Simulation summary

As2Se3 (C2/m), hole carriers by r²SCAN + SOC (remark: The undoped crystal's own electrons and holes change the coefficient by 10 μV/K or more up to 10¹⁸ per cm³ at 600 K and up to 10¹⁹ at 900 K, and the second set's often at heavier doping and lower temperature too. Those values, of which some even have their sign reversed, hang on the gap, and on giving electrons and holes the same relaxation time. r2SCAN usually makes a gap too narrow. HSE06 gives these bands a gap of 1.03 eV) -> highest power factor over relaxation time (300 K) 25 ×10¹⁰ W/(m K² s), highest power factor over relaxation time (600 K) 41 ×10¹⁰ W/(m K² s), highest power factor over relaxation time (900 K) 49 ×10¹⁰ W/(m K² s)
TbH3 (P-3c1), n-type carriers by r²SCAN + SOC (remark: The undoped crystal's own electrons and holes change the coefficient by 10 μV/K or more up to 10¹⁹ per cm³ at 300 K, up to 10¹⁹ at 600 K and up to 10²⁰ at 900 K, and the second set's often at heavier doping and lower temperature too. Those values, of which some even have their sign reversed, hang on the gap, and on giving electrons and holes the same relaxation time. r2SCAN can close a real gap. In the DFT code and without spin-orbit coupling, HSE06 gives these bands a gap of 0.27 eV) -> highest power factor over relaxation time (300 K) 2.6 ×10¹⁰ W/(m K² s), highest power factor over relaxation time (600 K) 7.2 ×10¹⁰ W/(m K² s), highest power factor over relaxation time (900 K) 13 ×10¹⁰ W/(m K² s)
ScNbIr2Sb2 (Pmn21), hole carriers by r²SCAN + SOC (remark: The undoped crystal's own electrons and holes change the coefficient by 10 μV/K or more up to 10¹⁸ per cm³ at 600 K and up to 10¹⁹ at 900 K, and the second set's often at heavier doping and lower temperature too. Those values, of which some even have their sign reversed, hang on the gap, and on giving electrons and holes the same relaxation time. HSE06 gives these bands a gap of 0.94 eV) -> highest power factor over relaxation time (300 K) 6.2 ×10¹⁰ W/(m K² s), highest power factor over relaxation time (600 K) 12 ×10¹⁰ W/(m K² s), highest power factor over relaxation time (900 K) 17 ×10¹⁰ W/(m K² s)
AgPSe (Pnma), hole carriers by r²SCAN + SOC (remark: The undoped crystal's own electrons and holes change the coefficient by 10 μV/K or more up to 10²⁰ per cm³ at 300 K, up to 10²⁰ at 600 K and up to 10²¹ at 900 K, and the second set's often at heavier doping and lower temperature too. Those values, of which some even have their sign reversed, hang on the overlap, and on giving electrons and holes the same relaxation time. r2SCAN can close a real gap) -> highest power factor over relaxation time (300 K) 4.2 ×10¹⁰ W/(m K² s), highest power factor over relaxation time (600 K) 9.7 ×10¹⁰ W/(m K² s), highest power factor over relaxation time (900 K) 9.0 ×10¹⁰ W/(m K² s)
Ga2AlTe3 (C2/m), n-type carriers by HSE06 + SOC -> highest power factor over relaxation time (300 K) 14 ×10¹⁰ W/(m K² s), highest power factor over relaxation time (600 K) 45 ×10¹⁰ W/(m K² s), highest power factor over relaxation time (900 K) 78 ×10¹⁰ W/(m K² s)
chalcopyrite AgAlTe2, hole carriers by r²SCAN + SOC -> highest power factor over relaxation time (300 K) 6.7 ×10¹⁰ W/(m K² s), highest power factor over relaxation time (600 K) 21 ×10¹⁰ W/(m K² s), highest power factor over relaxation time (900 K) 34 ×10¹⁰ W/(m K² s)
fergusonite LaNbO4, hole carriers by HSE06 + SOC -> highest power factor over relaxation time (300 K) 16 ×10¹⁰ W/(m K² s), highest power factor over relaxation time (600 K) 28 ×10¹⁰ W/(m K² s), highest power factor over relaxation time (900 K) 33 ×10¹⁰ W/(m K² s)
CaSnS2 (P21/m), n-type carriers by r²SCAN + SOC (remark: The undoped crystal's own electrons and holes change the coefficient by 10 μV/K or more up to 10¹⁸ per cm³ at 900 K, and the second set's often at heavier doping and lower temperature too. Those values hang on the gap, and on giving electrons and holes the same relaxation time. r2SCAN usually makes a gap too narrow. HSE06 gives these bands a gap of 0.81 eV) -> highest power factor over relaxation time (600 K) 10 ×10¹⁰ W/(m K² s), highest power factor over relaxation time (900 K) 22 ×10¹⁰ W/(m K² s)